SnZnIrRh [F-43m, no. 216] was studied in r2SCAN, where its volume-normalized absorption cross section of a small nanosphere in water (400–700 nm) equals 16 μm²/μm³ and its volume-normalized absorption cross section of a small nanosphere in water (700–1350 nm) equals 7.3 μm²/μm³.